[r²SCAN+rVV10] monoclinic CoC6O2N6H8 in No. 12: formation energy from the elements = -0.12 eV/atom